1. CsY18N18 (P4/mmm): r2SCAN+rVV10 volume of the unit cell (37 atoms) 626.0 Å³, volume per atom 16.92 Å³
2. SrCr2O4 (Pmmn): r2SCAN+rVV10 volume of the unit cell (Z = 4) 346.1 Å³, volume per atom 12.36 Å³
3. CoNiAuAgSn4 (Cm): MACE-MPA-0 (machine-learned potential) volume of the unit cell (Z = 2) 323.1 Å³, volume per atom 20.19 Å³
4. LaScC (Pmmn): GGA-PBEsol volume of the unit cell (Z = 2) 133.2 Å³
5. niobium ditelluride (R-3c): rev-vdW-DF2 volume of the unit cell (hexagonal axes) 6568 Å³, number of formula units Z 78
6. CdSnAs2 (Fdd2): GGA-PBEsol volume of the unit cell (32 atoms) 891.7 Å³, volume per atom 27.87 Å³
7. Li2Ag (R3m): GGA-PBE volume of the unit cell (hexagonal axes, 9 atoms) 158.3 Å³
8. GeSiO4 (Pc): GGA-PBEsol volume of the unit cell 180.6 Å³, number of formula units Z 2, volume per atom 15.05 Å³
9. HfSnO4 (Cmmm): GGA-PBEsol volume of the unit cell (Z = 2) 147.7 Å³, volume per atom 12.31 Å³
10. FeNiSi (P63/mmc): rev-vdW-DF2 volume of the unit cell (6 atoms) 65.62 Å³
11. HfCuNi3Zn (R3m): GGA-PBEsol volume of the unit cell (hexagonal axes) 226.0 Å³, number of atoms in the cell 18
12. ScAl2BN4 (P2/m): HSE volume of the unit cell 69.47 Å³, number of formula units Z 1
13. YMoB4 (Pbam): r2SCAN+rVV10 volume of the unit cell 253.2 Å³, number of formula units Z 4
14. TiNi2Pt (Cmcm): r²SCAN volume of the unit cell 405.4 Å³, number of formula units Z 8
15. WTeO5 (P21): r²SCAN volume of the unit cell (Z = 2) 215.0 Å³
16. D022 NbPd3: r²SCAN volume of the unit cell (Z = 2) 122.2 Å³, volume per atom 15.27 Å³